Calculated properties

PdCoFe2 (Cmmm, orthorhombic) was studied in LDA (remark: another spin order may be lower), where its net magnetic moment equals 7.22 μB/formula unit.

Within r2SCAN, ScZr2Pd3 (P4/mmm) is found to have a net moment per formula unit of 0.00 μB.

RuAgO3 (R-3, rhombohedral) was studied in r2SCAN, where its net magnetic moment equals 0.00 μB/formula unit.

Within r2SCAN+rVV10, diboron trioxide (P63/m, hexagonal) is found to have a net moment per formula unit of 0.00 μB.

Within PBE, ReNbS4 (P-6m2, hexagonal) is found to have a magnetic moment per formula unit of 0.23 μB.

Within PBE, VGeO4 (Cmmm, orthorhombic) (remark: other calculations of this phase find no net moment) is found to have a net magnetic moment of 0.99 μB per formula unit.

Within LAK, AlCoRhTi (Pmmm, orthorhombic) (remark: another spin order may be lower) is found to have a magnetic moment of 1.00 μB per formula unit.

Within r2SCAN+U, CoLaSr2O5 (Fmmm, orthorhombic) is found to have a net moment of 0.00 μB per formula unit.

Y3Sb2Te (Immm, orthorhombic) was studied in r2SCAN+rVV10, where its net moment equals 0.00 μB/formula unit.

Within r2SCAN, CuFeO2 (I-42d) is found to have a magnetic moment of 0.00 μB per formula unit.

HfInRbO4 (Pm, monoclinic) was studied in r2SCAN, where its magnetic moment equals 0.00 μB per formula unit.

Within LDA, CsCrSe2 (R-3m) (remark: other calculations of this phase find no net moment) is found to have a total magnetic moment of 3.0 μB/formula unit.